{"formula": "TmPtP", "sg": "P-6m2", "xc": "r²SCAN", "formation energy [eV/atom]": -1.5}